Calculated properties

1. tetragonal AgO4SbZn (space group I-4): SevenNet-0 (machine-learned potential) cell volume V (Z = 2) 239.6 Å³
2. BiCuP2S6 (space group P-1): r²SCAN+rVV10 unit cell volume (20 atoms) 432.6 Å³, volume per atom 21.63 Å³
3. monoclinic Br6RbV (space group C2/m): DFT (PBEsol) volume of the unit cell 515.7 Å³, number of formula units Z 2, volume per atom 32.23 Å³
4. monoclinic CaC2O4N4H6 (space group P2_1/c): r²SCAN+rVV10 volume of the conventional unit cell 642.6 Å³, number of formula units Z 4, volume per atom 9.450 Å³
5. rocksalt OYb: r²SCAN+D3(BJ)-ATM cell volume V 107.6 Å³, number of atoms in the cell 8
6. tetragonal I2Li4O (space group I4/mmm): SevenNet-0 (machine-learned potential) conventional cell volume 278.3 Å³, number of atoms in the cell 14
7. monoclinic Ca4Nb2O9 (space group P2_1/c): DFT (r2SCAN) unit cell volume 765.0 Å³, number of formula units Z 4
8. orthorhombic MgS3Zn2 (space group Cmc2_1): MACE-MPA-0 (machine-learned potential) volume of the unit cell 508.7 Å³, number of atoms in the cell 24